First-principles data

Formula & Space group & Theory & Result \\
\hline
Co$_5$Rh$_3$ & I$\bar{4}$m2 & PBEsol & unit cell volume 187.0 Å³; number of atoms in the cell 16 \\
Au$_3$CuS$_2$ & R$\bar{3}$m & r2SCAN+rVV10 & unit cell volume (hexagonal axes) 412.7 Å³; number of atoms in the cell 18 \\
ScRuIn & P-62m & r²SCAN & unit cell volume 167.8 Å³; number of formula units Z 3 \\
SnZrHfC & P6$_3$mc & SOGGA & unit cell volume 137.0 Å³; number of atoms in the cell 8 \\
ZrIn2Al & I4/mmm & SCAN+rVV10 & unit cell volume (8 atoms) 162.2 Å³; volume per atom 20.27 Å³ \\
monoclinic Li4HfRuO6 & C2 & r²SCAN & unit cell volume (24 atoms) 228.0 Å³ \\
zircon-type LuPO$_4$ & I4$_1$/amd & PBEsol & unit cell volume 274.8 Å³; number of formula units Z 4; volume per atom 11.45 Å³ \\
TcSc$_2$Si$_2$ & P4/mbm & r²SCAN & unit cell volume (Z = 2) 166.5 Å³ \\
calcite-type VBO$_3$ & - & r2SCAN+rVV10 & unit cell volume (hexagonal axes) 266.4 Å³; number of formula units Z 6; volume per atom 8.880 Å³ \\
AgNi$_2$Y$_2$ & Cmmm & r²SCAN & unit cell volume (10 atoms) 195.1 Å³ \\
MgSn2O5 & Cmcm & MACE-MPA-0 (machine-learned potential) & unit cell volume (Z = 4) 428.5 Å³; volume per atom 13.39 Å³ \\
PbS & R3m & PET-MAD-S 1.6 (machine-learned potential) & unit cell volume (hexagonal axes) 962.3 Å³; number of formula units Z 15; volume per atom 32.08 Å³ \\